DFT results

monoclinic intermetallic La3Zn8Ga3 (C2/m); r2SCAN; unit cell volume (Z = 2) 548.0 Å³
monoclinic C5H6O7U (P21); r²SCAN+rVV10; cell volume V (76 atoms) 801.8 Å³
tetragonal LiBiOSe (P4/nmm); AM05+SOC; unit-cell volume 140.6 Å³; number of atoms in the cell 8; volume per atom 17.58 Å³
orthorhombic SnGe2 (tin germanide) (Imma); r2SCAN; unit cell volume 320.2 Å³; number of atoms in the cell 12; volume per atom 26.69 Å³
triclinic In4AsPO10 (P1); LDA; unit cell volume 199.6 Å³; number of atoms in the cell 16
monoclinic K2SnBr6; PBE; unit cell volume (Z = 2) 654.7 Å³; volume per atom 36.37 Å³
Hf6Nb2VIn3 (Cmmm); PBEsol; cell volume (Z = 2) 478.8 Å³; volume per atom 19.95 Å³
Cd3Hg2ZnSe6 (P3m1); r2SCAN; volume of the conventional unit cell (Z = 1) 336.8 Å³; volume per atom 28.07 Å³
tetragonal intermetallic TaNbZn2 (P4mm); HSE06; volume of the conventional unit cell (4 atoms) 67.89 Å³; volume per atom 16.97 Å³
hexagonal Lu5Si3N (P63/mcm); r2SCAN; conventional cell volume (18 atoms) 351.0 Å³
tetragonal intermetallic TaTiNbMo5 (I4mm); r²SCAN+SOC; unit cell volume (16 atoms) 257.9 Å³
alpha-ThSi2-type LaSi2 (I41/amd); MACE-MPA-0 (machine-learned potential); conventional cell volume 256.9 Å³; number of atoms in the cell 12
orthorhombic GeSiCSn (Pmm2); PET-MAD-S 1.6 (machine-learned potential); unit cell volume (Z = 1) 72.23 Å³
orthorhombic MgSiAs2 (Pna21); PET-OMAD-S (machine-learned potential); volume of the unit cell (Z = 4) 375.6 Å³; volume per atom 23.48 Å³
rhombohedral Re4S4TeSe3 (R3m); HSE06; conventional cell volume (hexagonal axes) 696.3 Å³; number of atoms in the cell 36
rhombohedral LaAlO3 (R-3c); PET-MAD-S 1.6 (machine-learned potential); unit-cell volume (hexagonal axes, 30 atoms) 324.0 Å³; volume per atom 10.80 Å³